* Gd2Sn in P63/mmc, (21-30) surface: DFT-r2SCAN E_vac − EF 3.4 eV
* CsNaSb (100) in I4/mmm, 5.5 Å film: DFT-PBEsol E_vac − EF 1.8 eV
* KCr4O8 (110) in I4/m, terminated by half a plane of K, with O beneath: DFT-r2SCAN E_vac − EF 4.1 eV
* Nb3NiSi3 (113) in C2/m, no spin: DFT-r2SCAN E_vac − EF 4.6 eV
* Zr5AlSn2 (100) in I4/mcm: DFT-r2SCAN E_vac − EF 4.1 eV
* CdSnAsP (10-11) in R3m, terminated by half a plane of Cd, with P beneath: r2SCAN+rVV10 E_vac − EF 4.9 eV
* MnCoSi2 in P21, (101) surface: DFT-r2SCAN E_vac − EF 4.8 eV
* CrIr in P4/mmm, (101) surface, 4.3 Å film: DFT-HSE06 E_vac − EF 5.1 eV
* Magnéli phase W10O29 (100), O-terminated, with WO, O, O and O beneath: DFT-r2SCAN E_vac − EF 6.0 eV
* BaCu2Sb2 (001) in I4/mmm, terminated by half a plane of Ba, with Sb beneath: DFT-r2SCAN E_vac − EF 2.4 eV
* Ag2Sn (100) in I4/mmm, 7.3 Å film: DFT-PBEsol E_vac − EF 4.3 eV
* Tb3InN in Pm-3m, (111) surface, ending in Tb3In over N: DFT-r2SCAN E_vac − EF 3.6 eV